Computed values

Task: estimate the r2SCAN+SOC result for PdOsAs in F4̄3m, cubic.
Answer: conventional cell volume (12 atoms) 191.6 Å³

Q: What does r²SCAN give for NiMoAs in Pnma, orthorhombic?
A: The cell volume (Z = 4) is 161.5 Å³.